Simulation summary

InBi in P4/nmm by r2SCAN => plasma energy 3.3 eV, root mean square Fermi speed 0.69 ×10⁶ m/s, states of both spins at Fermi level 0.27 per eV per atom, electron phonon coupling lambda 0.52, transport electron phonon coupling 0.48, phonon energy below which half of the transport coupling lies 4.9 meV